La₂MnCuAs₂O₂ (P-4m2) | r2SCAN meta-GGA | field gradient Vzz (La) 8.07 ×10²¹ V/m² | field gradient's asymmetry (La) 0.13 | quadrupole coupling size (La) 40.2 MHz | highest NQR line (La) 8.60 MHz | field gradient Vzz (Mn) 1.87 ×10²¹ V/m² | field gradient's asymmetry (Mn) 0.00